zircon-type VBiO4, biaxial ε∥ = -1.6%, (001) plane; HISS; calculated band gap: 4.04 eV
orthorhombic VZnO3 (Pnma); HSE; calculated band gap: 2.07 eV
MgB2SeS3 (Cm), +2.25% biaxial strain in the (100) plane, other dimensions held; LDA; calculated band gap: 1.69 eV
tetragonal AgSrSeF (P4/nmm); HSE; calculated band gap: 2.06 eV
tetragonal Ni4BaAs3 (P4/mmm); r²SCAN; calculated band gap: 0.00 eV
Li3LaAs2 (P-3m1); G0W0 with spin-orbit coupling; calculated band gap: 0.81 eV
MgIrF6 (R-3); r²SCAN; calculated band gap: 0.48 eV
rhombohedral Ra2AsCl (R-3m); r2SCAN+rVV10; calculated band gap: 1.35 eV
C8H8O14P2Sn4 (P21/c); HSE; calculated band gap: 3.67 eV
trigonal Ca2NaCs3F9 (P-3m1); HSE; calculated band gap: 0.07 eV
triclinic CuP4S3Br (P-1); HSE; calculated band gap: 2.93 eV
hexagonal MgSnSe2 (P63mc); DD-PBE0; calculated band gap: 1.57 eV
tetragonal GaZn2LiSe4 (I-42m); GGA-PBEsol; calculated band gap: 1.64 eV
C16H14CuN8 (P21/c); HSE; calculated band gap: 3.36 eV
tetragonal Cd2Rb3F7 (I4/mmm); HSE; calculated band gap: 5.62 eV
monoclinic Au3Ba6Sb (P21/m); r²SCAN; calculated band gap: 0.00 eV
tetragonal Al2GaP3 (I-4m2), biaxial ε∥ = +2%, (001) plane; DD-r2SCANH; calculated band gap: 2.22 eV
cubic AlCoIrMn (F-43m); HSE; calculated band gap: 0.00 eV
monoclinic ordered HgSe0.5S0.5 (C2/m); HSE; calculated band gap: 0.76 eV
monoclinic MnKHP3O10 (C2/c); HSE; calculated band gap: 2.63 eV
orthorhombic UPbLiS4 (Imma); HSE; calculated band gap: 1.60 eV
(010) orthorhombic PdTl2ClBr3 surface (Amm2), t_film = 10.1 Å; HISS; calculated band gap: 2.86 eV
triclinic GaPO2S2 (P1); HSE; calculated band gap: 4.32 eV
monoclinic GdKGeSe4 (P21); HSE; calculated band gap: 2.56 eV
tetragonal Ni3Ir5 (I-4m2), biaxial ε∥ = -2.4%, (001) plane; HISS+SOC; calculated band gap: 0.00 eV
orthorhombic Cu5Ni (Cmmm); HSE; calculated band gap: 0.00 eV
tetragonal TlCo2As2 (I4/mmm); r²SCAN; calculated band gap: 0.00 eV
trigonal Zn6Se5Te (P-3m1); revTPSS; calculated band gap: 0.00 eV
rhombohedral K2MnO6H6 (R-3); HSE; calculated band gap: 4.61 eV
rhombohedral LaCsS2 (R-3m); HSE; calculated band gap: 3.32 eV
tetragonal Ti5HfN6 (P4/mmm); vdW-DF3-opt1; calculated band gap: 0.00 eV
La2Sc4Ge3O2 (I4/mmm), (101) surface, 8.4 Å film; HSE12s; calculated band gap: 0.00 eV